First-principles data

crystal, symmetry, expt., method, result
AgCl5KY, "C2/c, No. 15", -, r2SCAN+rVV10 shifted to the HSE06 gap, "n (λ = 589 nm, E at 35° to c) 1.73; n(589 nm) at 52° from the a axis 1.76; real part of the refractive index for E ∥ b at 589 nm 1.76"
MnPuS3Tl, "P2_1/m, No. 11", -, r2SCAN+rVV10 shifted to the HSE06 gap, "n(589 nm) at 37° from the a axis 2.36; n (λ = 589 nm, E at 50° to c) 2.66; real part of the refractive index for E ∥ b at 589 nm 2.68"
CsK2ScCl6, R3, -, r2SCAN+rVV10 shifted to the HSE06 gap, n⊥c (λ = 589 nm) 1.63; index of refraction for c-polarized light (589 nm) 1.62
Al2S4V, "C2/m, No. 12", -, r2SCAN shifted to the HSE06 gap, "n (λ = 589 nm, E at 6° to c) 2.55; n(589 nm) at 49° from the a axis 2.63; principal refractive index at 589 nm (39° from b) 2.64"
Bi3TiNbO9, P21, -, r2SCAN shifted to the HSE06 gap + SOC, refractive index at 589 nm approximately along c* 2.47; real part of the refractive index for E ∥ b at 589 nm 2.49; n(589 nm) at 5° from the a axis 2.54
Br4CsKPb, "I4mm, No. 107", -, r2SCAN+rVV10 shifted to the HSE06 gap, n⊥c (λ = 589 nm) 2.03; index of refraction for c-polarized light (589 nm) 1.91
Cl8Ga2HgSr, "R-3, No. 148", -, r2SCAN+rVV10 shifted to the HSE06 gap, n⊥c (λ = 589 nm) 1.81; index of refraction for c-polarized light (589 nm) 1.84
Br10PdY6, "P-1, No. 2", -, r2SCAN+rVV10 shifted to the HSE06 gap, "n (λ = 589 nm, E at 35° to c) 1.98; n(589 nm) at 39° from the a axis 2.18; principal refractive index at 589 nm (24° from b) 2.16"
CrNi2O24P6Ti3, "R3, No. 146", -, r2SCAN+U shifted to the HSE06 gap, n⊥c (λ = 589 nm) 1.84; index of refraction for c-polarized light (589 nm) 1.65
MgMoO6Po, "P2_12_12, No. 18", -, r2SCAN+rVV10 shifted to the HSE06 gap, real part of the refractive index for E ∥ a at 589 nm 2.23; real part of the refractive index for E ∥ b at 589 nm 2.30; index of refraction for c-polarized light (589 nm) 2.13
BiCl6Lu, "C2, No. 5", -, r2SCAN shifted to the HSE06 gap + SOC, "RI (λ = 589 nm, ⊥ ab plane) 1.97; real part of the refractive index for E ∥ a at 589 nm 2.05; real part of the refractive index for E ∥ b at 589 nm 2.05"
AgGaTe2, "P2_1/c, No. 14", "AgGaTe2 (chalcopyrite, I-42d): refractive index 3.3", r2SCAN+rVV10 shifted to the HSE06 gap, "real part of the refractive index for E ∥ b at 589 nm 3.38; n (λ = 589 nm, E at 40° to c) 3.74; n(589 nm) at 16° from the a axis 4.02"
At2SnSr3, "Immm, No. 71", -, r2SCAN shifted to the HSE06 gap + SOC, real part of the refractive index for E ∥ a at 589 nm 2.92; real part of the refractive index for E ∥ b at 589 nm 2.88; index of refraction for c-polarized light (589 nm) 3.13
Al4O15Sc2Sr6, "C2, No. 5", -, r2SCAN shifted to the HSE06 gap, "n (λ = 589 nm, E at 24° to c) 1.81; real part of the refractive index for E ∥ b at 589 nm 1.81; n(589 nm) at 23° from the a axis 1.83"
CaGeMg3N4, "I4_1/a, No. 88", -, r2SCAN shifted to the HSE06 gap, n⊥c (λ = 589 nm) 2.26; index of refraction for c-polarized light (589 nm) 2.19
Y[B(OH)4](SO4)·2H2O, P-1, -, r2SCAN+rVV10 shifted to the HSE06 gap, "n (λ = 589 nm, E at 18° to c) 1.56; principal refractive index at 589 nm (44° from b) 1.57; n(589 nm) at 36° from the a axis 1.57"
As4Fe, "C2/c, No. 15", -, r2SCAN shifted to the HSE06 gap, "n(589 nm) at 13° from the a axis 4.89; real part of the refractive index for E ∥ b at 589 nm 4.90; n (λ = 589 nm, E at 15° to c) 4.96"
Ca2N4TiZr, "P2/m, No. 10", -, r2SCAN shifted to the HSE06 gap, refractive index at 589 nm approximately along c* 3.56; n(589 nm) at 6° from the a axis 3.83; real part of the refractive index for E ∥ b at 589 nm 3.83
As2PtRb2, "Cmcm, No. 63", -, r2SCAN+rVV10 shifted to the HSE06 gap, real part of the refractive index for E ∥ a at 589 nm 3.48; real part of the refractive index for E ∥ b at 589 nm 3.66; index of refraction for c-polarized light (589 nm) 4.38
SnTe2, Ibam, -, r2SCAN+rVV10 shifted to the HSE06 gap, real part of the refractive index for E ∥ a at 589 nm 3.55; real part of the refractive index for E ∥ b at 589 nm 3.59; index of refraction for c-polarized light (589 nm) 3.86
AgCoO3, "P-1, No. 2", -, r2SCAN+U shifted to the HSE06 gap, n(589 nm) at 51° from the a axis 3.11; principal refractive index at 589 nm (12° from b) 3.97; n(589 nm) at 43° from the a axis 4.17
Bi2LiO6Pd, "R3, No. 146", -, r2SCAN shifted to the HSE06 gap, n⊥c (λ = 589 nm) 3.23; index of refraction for c-polarized light (589 nm) 2.66
Ca2LaPaSe6, "R3, No. 146", -, r2SCAN+rVV10 shifted to the HSE06 gap, n⊥c (λ = 589 nm) 2.61; index of refraction for c-polarized light (589 nm) 2.63
MgSnTe2, "P3m1, No. 156", -, r2SCAN+rVV10 shifted to the HSE06 gap, n⊥c (λ = 589 nm) 4.11; index of refraction for c-polarized light (589 nm) 3.68